With r²SCAN, we obtain for K3(B12H12)Br in R-3m, rhombohedral a ΔE_hull of 4 meV/atom, an atomization energy per atom of 4.31 eV/atom and a crystal density of 1.77 g cm⁻³.
With r²SCAN, we obtain for Sr2Ca3Ag2 in C2/m a ΔE_hull of 18 meV/atom, an atomization energy per atom of 2.40 eV/atom and a crystal density of 3.34 g cm⁻³.
With r²SCAN+rVV10, we obtain for RbGeBr3 in Pna2_1, orthorhombic a ΔE_hull of 0.0 meV/atom, an atomization energy per atom of 3.05 eV/atom and a crystal density of 3.90 g cm⁻³.
With r²SCAN+rVV10, we obtain for In4AsP3 in P-43m, cubic a ΔE_hull of 4 meV/atom, an atomization energy per atom of 3.39 eV/atom and a crystal density of 4.98 g cm⁻³.
Calculations on RbAg2As3Se6 in P2_1/c, monoclinic with r²SCAN+rVV10 yield a ΔE_hull of 0.0 meV/atom, an atomization energy per atom of 3.06 eV/atom and a crystal density of 5.13 g cm⁻³.
Calculations on Sr2(Cl2)(SeO4)2 in C2/m, monoclinic with r²SCAN yield a ΔE_hull of 88 meV/atom, an atomization energy per atom of 3.94 eV/atom and a crystal density of 3.23 g cm⁻³.
With r²SCAN+rVV10, we obtain for Rb3AsCl7 in P4/mbm a ΔE_hull of 51 meV/atom, an atomization energy per atom of 2.95 eV/atom and a crystal density of 2.99 g cm⁻³.
With r²SCAN+rVV10, we obtain for C16H22N8NiO10 in P-1 a ΔE_hull of 211 meV/atom, an atomization energy per atom of 4.75 eV/atom and a crystal density of 1.76 g cm⁻³.
Calculations on C3H5N9 in P-1, triclinic with r²SCAN+rVV10 yield a ΔE_hull of 284 meV/atom, an atomization energy per atom of 4.48 eV/atom and a crystal density of 1.73 g cm⁻³.
With r²SCAN, we obtain for Li4CrPu3S8 in R-3m a ΔE_hull of 56 meV/atom, an atomization energy per atom of 4.41 eV/atom, a crystal density of 5.52 g cm⁻³ and a heat of formation with spin-orbit effects included of -1.700 eV/atom.
With r²SCAN+rVV10, we obtain for BaSrCdAsP in Cmc2_1, orthorhombic a ΔE_hull of 4 meV/atom, an atomization energy per atom of 3.57 eV/atom and a crystal density of 5.07 g cm⁻³.